compound	space group	measured	functional	result
CuTl<sub>2</sub>I<sub>3</sub>	#58	-	r2SCAN shifted to the HSE06 gap with spin–orbit coupling	refractive index at 589 nm (along a) 2.80; refractive index at 589 nm (along b) 2.72; refractive index at 589 nm (along c) 2.71
C<sub>22</sub>H<sub>24</sub>La<sub>2</sub>O<sub>16</sub>	#2	-	r2SCAN+rVV10 shifted to the HSE06 gap	refractive index at 589 nm (at 17° from a) 1.57; refractive index at 589 nm (at 31° from b) 1.78; refractive index at 589 nm (at 29° from c) 1.80
C<sub>17</sub>H<sub>9</sub>ClO<sub>3</sub>	#2	-	r2SCAN+rVV10 shifted to the HSE06 gap	refractive index at 589 nm (at 27° from a) 1.76; refractive index at 589 nm (at 32° from c) 1.94; refractive index at 589 nm (at 21° from b) 2.08
Rb2Hg2IrO6	P-1	-	r2SCAN shifted to the HSE06 gap	refractive index at 589 nm (at 25° from c) 2.29; refractive index at 589 nm (at 26° from b) 2.70; refractive index at 589 nm (at 9° from a) 3.83
C12H19N5O2	P-1	-	r2SCAN+rVV10 shifted to the HSE06 gap	refractive index at 589 nm (at 27° from c) 1.60; refractive index at 589 nm (at 15° from b) 1.81; refractive index at 589 nm (nearly perpendicular to the bc plane) 2.00
Nb12MoO33	P1	-	r2SCAN shifted to the HSE06 gap	refractive index at 589 nm (at 7° from a) 2.25; refractive index at 589 nm (at 21° from b) 2.27; refractive index at 589 nm (at 13° from c) 2.32
UBi<sub>6</sub>O<sub>12</sub>	#148	-	r2SCAN shifted to the HSE06 gap	refractive index at 589 nm (across c) 2.30; refractive index at 589 nm (along c) 2.33
PaSe<sub>4</sub>Br<sub>6</sub>	#2	-	r2SCAN+rVV10 shifted to the HSE06 gap	refractive index at 589 nm (at 42° from c) 1.93; refractive index at 589 nm (at 38° from a) 2.44; refractive index at 589 nm (at 39° from b) 2.55
C12H12CoN10O10S2	P-1	-	r2SCAN+rVV10 shifted to the HSE06 gap	refractive index at 589 nm (at 27° from a) 1.58; refractive index at 589 nm (at 29° from b) 1.67; refractive index at 589 nm (at 55° from c) 1.75
MoSr<sub>3</sub>LiO<sub>6</sub>	#15	-	r2SCAN+U shifted to the HSE06 gap	refractive index at 589 nm (at 18° from a) 1.79; refractive index at 589 nm (along b) 1.93; refractive index at 589 nm (at 14° from c) 2.10
germanium monosulfide	#11	GeS (Pnma): refractive index 3.267 (at 589 nm)	r2SCAN+rVV10 shifted to the HSE06 gap	refractive index at 589 nm (at 8° from c) 3.31; refractive index at 589 nm (nearly perpendicular to the bc plane) 3.92; refractive index at 589 nm (along b) 5.86
KFeCO<sub>7</sub>P	#4	-	r2SCAN+U shifted to the HSE06 gap	refractive index at 589 nm (at 3° from b) 1.56; refractive index at 589 nm (at 15° from a) 1.81; refractive index at 589 nm (at 13° from c) 2.65
HgH<sub>2</sub>S	#12	-	r2SCAN+rVV10 shifted to the HSE06 gap	refractive index at 589 nm (at 5° from c) 2.43; refractive index at 589 nm (nearly perpendicular to the bc plane) 3.12; refractive index at 589 nm (along b) 3.31
CaNbB<sub>2</sub>O<sub>6</sub>	#148	-	r2SCAN shifted to the HSE06 gap	refractive index at 589 nm (across c) 2.20; refractive index at 589 nm (along c) 1.85
Pu<sub>2</sub>TlKBr<sub>8</sub>	#10	-	r2SCAN+rVV10 shifted to the HSE06 gap	refractive index at 589 nm (at 34° from a) 1.76; refractive index at 589 nm (along b) 1.84; refractive index at 589 nm (at 34° from c) 1.87
calcium gallate	#40	CaGa2O4 (phase not stated): refractive index 1.751 (at 589 nm, least principal value)	r2SCAN shifted to the HSE06 gap	refractive index at 589 nm (along a) 1.75; refractive index at 589 nm (along b) 1.77; refractive index at 589 nm (along c) 1.79